Calculated properties

Compound & Space group & Method & Result \\
\hline
tetragonal LaAgIn$_2$ & I4/mmm & DFT (r2SCAN) & ρλ figure of merit along the worst transport axis 29.6 ×10⁻¹⁶ Ω m² \\
PuZn2P2 & P-3m1 & DFT (r2SCAN) & ρλ figure of merit along the worst transport axis 165 ×10⁻¹⁶ Ω m²; spin polarization of the current 32 % \\
monoclinic SrMg$_3$Sn$_2$ & C2/m & DFT (r2SCAN) & ρλ figure of merit along the worst transport axis 186 ×10⁻¹⁶ Ω m² \\
Fe4Ir5Zn & P4/mmm & DFT (r2SCAN) & ρλ figure of merit along the worst transport axis 25.1 ×10⁻¹⁶ Ω m² \\